Simulation summary

Formula & Space group & lab value & Functional & Result \\
\hline
D022 VPt3 & I4/mmm & VPt3 (phase not stated): ordered moment 1 μB (for V, 1.7 K, atomically ordered) & r²SCAN+D3 & spin magnetic moment μS on the vanadium atom 1.32 Bohr magnetons; spin magnetic moment μS on the platinum atom 0.09 Bohr magnetons \\
NaV2O5 & No. 59 & - & PBE0 & spin magnetic moment μS on the vanadium atom 0.39 Bohr magnetons \\
C40 VSi2 & No. 181 & - & optB86b-vdW & spin magnetic moment μS on the vanadium atom 0.00 Bohr magnetons \\